At the PBE+D3(BJ) level, Zr2Pt2SSe7 (P3m1, trigonal) shows a volume of the conventional unit cell (12 atoms) of 263.3 Å³.
According to r²SCAN, chalcopyrite-type LiPN2 has a volume of the conventional unit cell of 147.7 Å³, a number of atoms in the cell of 16 and a volume per atom of 9.231 Å³.